Simulation summary

crystal; space group; functional; result
wurtzstannite copper zinc silicon selenide; -; DFT (r2SCAN); Se 4p-band center vs. VBM (occupied states) -3.99 eV
Rh2PtTl2Se6; C2/m; r2SCAN+rVV10; "Rh 4d-band center vs. VBM (occupied states) -2.69 eV; number of electrons in occupied 4p states per Se atom 4.3; Se 4p-band center vs. VBM (occupied states) -3.56 eV"
HgPbAg2Br6; R3; r2SCAN+rVV10; "Hg 5d-band center vs. VBM (occupied states) -6.43 eV; number of electrons in occupied 4p states per Br atom 5.5; Br 4p-band center vs. VBM (occupied states) -2.53 eV"